DFT results

Compound & Symmetry & Case & Functional & Remark & Harmonic mean of the directional hole effective masses [m_e] \\
\hline
MoW$_3$S$_4$Se$_4$ & P3m1 & under uniaxial strain of +2.4% in the [1$\bar{1}$00] direction & GFN1-xTB (tight binding) & doubtful & 1.279 \\